formula, symmetry, method, mean atomic volume [A^3/atom]
Mn2W2O9, C2/c, r²SCAN, 11.3